{"formula": "Zr3Mn2Rh8Ga4Sn", "sg": "P3m1", "xc": "DFT-r2SCAN", "net spin moment [μB per atom]": 0.01}
{"formula": "MoSrKCl₆", "sg": "P3̄1c, No. 163", "xc": "r²SCAN+U+rVV10", "net spin moment [μB per atom]": 0.33}
{"formula": "TaMnFeSn", "sg": "F-43m", "case": "(110) surface, 6.4 Å film", "xc": "r²SCAN+rVV10", "net spin moment [μB per atom]": 1.26}
{"formula": "PuCsBS₄", "sg": "P1̄, No. 2", "xc": "DFT-r2SCAN", "net spin moment [μB per atom]": 0.00}
{"formula": "Ag₂Gd", "sg": "I4/mmm, No. 139", "xc": "LAK", "remark": "in its own antiferromagnetic order", "net spin moment [μB per atom]": 0.00}
{"formula": "Tc₂SbO₆", "sg": "C2/c, No. 15", "xc": "DFT-r2SCAN", "net spin moment [μB per atom]": 0.00}
{"formula": "Ir₄Cr₃W", "sg": "I4/mmm, No. 139", "xc": "DFT-r2SCAN", "net spin moment [μB per atom]": 0.00}
{"formula": "Zr5Si2Bi2", "sg": "Cmce", "xc": "DFT-r2SCAN", "net spin moment [μB per atom]": 0.00}
{"formula": "EuCl3·6H2O", "sg": "P2/c", "xc": "r²SCAN+rVV10", "net spin moment [μB per atom]": 0.27}
{"formula": "KMg2(BF4)F4", "sg": "C2/m", "xc": "DFT-r2SCAN", "net spin moment [μB per atom]": 0.00}
{"formula": "Ir₂FeCr", "sg": "Pmm2, No. 25", "xc": "DFT-r2SCAN", "net spin moment [μB per atom]": 0.00}
{"formula": "Au₂NiAs₂", "sg": "P1̄, No. 2", "xc": "r²SCAN+rVV10", "net spin moment [μB per atom]": 0.00}
{"formula": "ZnEu₂BaO₅", "sg": "Pnma, No. 62", "xc": "BLYP", "net spin moment [μB per atom]": 1.33}
{"formula": "CaLaY", "sg": "I4mm", "xc": "DFT-r2SCAN", "net spin moment [μB per atom]": 0.00}
{"formula": "GaRuV₄", "sg": "P4/mmm, No. 123", "xc": "DFT-r2SCAN", "net spin moment [μB per atom]": 0.00}
{"formula": "GaCoSb₂", "sg": "P1̄, No. 2", "xc": "r²SCAN+rVV10", "net spin moment [μB per atom]": 0.07}
{"formula": "MnHgMg₂Te₄", "sg": "P3m1, No. 156", "xc": "M08-SO", "remark": "not the ground state", "net spin moment [μB per atom]": 0.62}
{"formula": "Ce₄N₂SCl", "sg": "P2/m, No. 10", "xc": "DFT-r2SCAN", "net spin moment [μB per atom]": 0.02}
{"formula": "InSr₂BaN", "sg": "P4/mmm, No. 123", "xc": "r²SCAN+rVV10", "net spin moment [μB per atom]": 0.00}
{"formula": "Eu2AtBr3", "sg": "P63mc", "xc": "r²SCAN+rVV10", "net spin moment [μB per atom]": 2.33}
{"formula": "CuGa3O6", "sg": "P2/m", "xc": "DFT-r2SCAN", "remark": "the magnetic order is undecided", "net spin moment [μB per atom]": 0.06}
{"formula": "CeTeCl", "case": "thin (001)-oriented layer, slab thickness of about 8 Å", "xc": "DFT-PBEsol", "net spin moment [μB per atom]": 0.33}
{"formula": "CrFeCuO₃", "sg": "P1̄, No. 2", "xc": "r²SCAN+U", "net spin moment [μB per atom]": 0.00}
{"formula": "Ti2NbMn", "sg": "P4/mmm", "xc": "DFT-r2SCAN", "net spin moment [μB per atom]": 0.00}